DFT results

* MgCd2HgS4 (P3m1): r2SCAN wavenumber of the lowest-lying optical phonon at the Brillouin zone centre (negative if imaginary) 25.71 cm⁻¹, directionally averaged lattice thermal conductivity κ_L at 300 K 3.689 W/m·K, κ_lat ⊥ c at 300 K 4.783 W/m·K, mean κ_lat of the monoisotopic crystal at T = 300 K 3.792 W/m·K
* cubic RbCeRuH6 (F-43m): r2SCAN shifted to the HSE06 gap static refractive index n(0) 2.06, electronic part of the relative permittivity (ε_el) 4.26, real part of the complex refractive index at 589 nm 2.12, ν_d 24, direct absorption onset at α = 1 μm⁻¹ 3.37 eV, computed onset–gap separation (E_onset − E_gap) 0.18 eV